Computed values

HSE predicts that the (100) surface of Ta2VRu5 [Pbam] (5.3 Å film) has a DOS near EF (about ±0.2 eV) of 0.548 states/eV per atom.

LDA predicts that InAu₅Co₄ [P4/mmm] has a DOS near EF (about ±0.2 eV) of 1.233 states/eV per atom, a spin polarization near the Fermi level of -71.83 % and a largest atomic spin magnetic moment of 1.579 μB.

GGA-PBEsol gives SnAg [Cmmm] (remark: doubtful) a DOS near EF (about ±0.2 eV) of 0.419 states/eV per atom.

HSEsol gives CoCuBi [F-43m] a DOS near EF (about ±0.2 eV) of 0.341 states/eV per atom, a spin polarization near the Fermi level of -11.39 % and a largest atomic spin magnetic moment of 1.972 μB.

GGA-PBEsol predicts that IrBa₃O₆ [Fm3̄m] has a DOS near EF (about ±0.2 eV) of 0.371 states/eV per atom, a spin polarization near the Fermi level of 54.01 % and a largest atomic spin magnetic moment of 1.419 μB.

r2SCAN+rVV10 predicts that Nb2VMn3 [P4/mmm] (+1% biaxial strain in the (110) plane) has a DOS near EF (about ±0.2 eV) of 0.293 states/eV per atom, a strain energy Es of 3.263 meV/atom and a mean in-plane stress (negative in compression) of 3.859 GPa.

r²SCAN predicts that CrNb₆ [C2/m] has a DOS near EF (about ±0.2 eV) of 1.210 states/eV per atom.

GGA-PBEsol predicts that Rh₃CeB [Pm3̄m] (remark: doubtful: the average over energy may be far from the value at the Fermi level itself, and can even change the other way) has a DOS near EF (about ±0.2 eV) of 2.483 states/eV per atom.